First-principles data

We ran PBE on YScN2 (Cm) and found that its unit cell volume is 317.1 Å³ and its number of formula units Z is 6.